Computed values

SnTa2Zr (space group Cmcm) by DFT-r2SCAN → energy above the convex hull 56 meV atom⁻¹, cohesive energy per atom 6.49 eV/atom, N(EF) 0.59 per eV per atom, γ_bare 5.56 mJ/(mol K²), crystal density 11.6 g cm⁻³, DFT+SOC formation energy -0.277 eV/atom